{"compound": "Ca2TaMoO6", "space_group": "P21/m", "system": "start: r²SCAN", "method": "G0W0@r²SCAN", "E_g (G0W0/r2SCAN) [eV]": 1.97, "minimum spin-conserving direct band gap (r2SCAN+G0W0) [eV]": 2.10, "CBM spin splitting (G0W0, r²SCAN starting point) [eV]": 0.00, "spin splitting ΔE_VBM (G₀W₀/r²SCAN) [eV]": 0.00}